Calculated properties

compound & symmetry & functional & remark & result \\
\hline
rhombohedral GaAl$_3$P$_2$Se$_2$ & R3m, no. 160 & optB86b-vdW & - & unit-cell volume (hexagonal axes, 24 atoms) 548.4 Å³ \\
monoclinic Sr$_2$ZrBiO$_6$ & P2$_1$/c, no. 14 & DFT (r2SCAN) & - & volume of the unit cell 295.2 Å³; number of atoms in the cell 20 \\
monoclinic CdHg$_2$MnS$_4$ & Cm, no. 8 & MACE-MPA-0 (machine-learned potential) & not the ground state & volume of the conventional unit cell (16 atoms) 408.0 Å³ \\
SmBi2O4I & P4/mmm & DFT (r2SCAN) & - & unit-cell volume 151.7 Å³; number of formula units Z 1 \\
rhombohedral BaNi$_2$HfO$_6$ & R$\bar{3}$c, no. 167 & PBE+U & - & volume of the conventional unit cell (hexagonal axes, 60 atoms) 898.2 Å³ \\
trigonal Ti$_2$SSe$_2$Te & P3m1, no. 156 & r2SCAN+D3(BJ) & - & cell volume 134.8 Å³; number of atoms in the cell 6; volume per atom 22.47 Å³ \\
rhombohedral Lu$_2$PbCl$_2$ & R$\bar{3}$m, no. 166 & r2SCAN+D3(BJ) & - & cell volume V (hexagonal axes) 408.5 Å³; number of atoms in the cell 15; volume per atom 27.23 Å³ \\
monoclinic HfZrSe$_2$Te$_2$ & P2/m, no. 10 & PBE+D3(BJ) & - & conventional cell volume 158.4 Å³; number of atoms in the cell 6; volume per atom 26.40 Å³ \\
cubic LiAgZn₂ & Fm-3m & N12 & - & unit cell volume (Z = 4) 235.9 Å³ \\
L12 Ni$_3$Al & - & vdW-DF2 & - & unit cell volume 48.36 Å³; number of atoms in the cell 4; volume per atom 12.09 Å³ \\
monoclinic Ge$_2$Sb$_2$Se$_2$Te$_3$ & Cm, no. 8 & DFT-PBEsol & - & conventional cell volume (Z = 2) 503.0 Å³; volume per atom 27.95 Å³ \\
monoclinic Li$_4$CdZnIn$_4$Se$_4$S$_6$ & P2$_1$/m, no. 11 & r2SCAN+rVV10 & - & unit-cell volume (40 atoms) 953.6 Å³ \\